DFT results

Compound  Symmetry  Functional  n(0)  High-frequency dielectric constant  n at 589 nm  Long-wavelength Δn  Δn(589 nm)  Direct absorption edge (α = 1 μm⁻¹) [eV]
Zn₃In₂O₆  R3m  r2SCAN shifted to the HSE06 gap  1.98  3.92  2.10  0.021  0.032  2.28
Na3Cd2SbS6  C2/m  r2SCAN shifted to the HSE06 gap  2.39  5.73  2.64  0.112  0.170  1.95